First-principles data

B20 PtAl in P213 by vdW-DF-C09 => unit cell volume (Z = 4) 117.4 Å³
HfZrAsP in P-6m2 by PET-MAD-S 1.6 (machine-learned potential) => unit cell volume 152.3 Å³, number of formula units Z 2, volume per atom 19.04 Å³
ScTiN2 in R-3m by DFT (r2SCAN) => unit cell volume (hexagonal axes, Z = 3) 123.6 Å³
CoRuNiGa3 in I4/mmm by DFT-PBEsol => unit cell volume (Z = 4) 294.9 Å³, volume per atom 12.29 Å³
Pt2ThS4 in I41/a by DFT (r2SCAN) => unit cell volume (28 atoms) 568.4 Å³
Fe3CoPdCu in P3m1 by DFT-PBEsol => unit cell volume (6 atoms) 70.86 Å³, volume per atom 11.81 Å³
ZrTeI in P3m1 by vdW-DF3-opt2 => unit cell volume 91.05 Å³, number of atoms in the cell 3
Sr2Ag16Hg in R3m by DFT (r2SCAN) => unit cell volume (hexagonal axes, Z = 3) 1155 Å³